Simulation summary

Formula & Symmetry & Functional & Remark & Result \\
\hline
Al2Ga2Sr & #139 & r²SCAN & - & total spin moment 0.00 μB per formula unit \\
CsBSe2 & C2/c & r²SCAN & - & total magnetic moment per formula unit 0.00 μB \\
RhNi6Li2H9 & #162 & r²SCAN & - & total spin moment 0.00 μB/formula unit \\
AgFe2IO6 & R3 & r²SCAN & - & magnetic moment per formula unit 0.00 μB \\
LiC5O4N2H3·H2O & #1 & r2SCAN+rVV10 & - & magnetic moment 0.00 μB per formula unit \\
ZnTi6Mg2 & #139 & r2SCAN+rVV10 & the magnetic order is undecided & net moment per formula unit 0.33 μB \\
MnNa2SiSe4 & #81 & optB88-vdW & - & total magnetic moment 0.00 μB per formula unit \\
(OF2)(SF6) & P-1 & r2SCAN+rVV10 & - & total magnetic moment 0.00 μB per formula unit \\
Cr4OS5 & #5 & r²SCAN & - & magnetic moment 0.00 μB/formula unit \\
Zn4AuMn3 & #65 & GGA-PBEsol & another spin order may be lower & net moment per formula unit 8.77 μB \\
V2HgP4O14 & #2 & GGA-PBE & - & net moment m per formula unit 2.37 Bohr magnetons \\
KU2S6 & Immm & MS-B86bl & doubtful: the k-mesh, or the interpolation on it, may be too coarse; another spin order may be lower & total spin moment 3.50 μB per formula unit \\
Ca4SnBi4 & P3m1 & r²SCAN & - & total magnetic moment per formula unit 0.00 μB \\
L12 Pd3Fe & Pm-3m & LDA (VWN) & - & net magnetic moment 4.26 μB per formula unit \\
WCr3Mn2B8 & #5 & r²SCAN & another spin order may be lower & magnetic moment per formula unit 6.76 μB \\
MoHf2Te2 & #139 & r2SCAN+rVV10 & - & total magnetic moment per formula unit 0.00 μB \\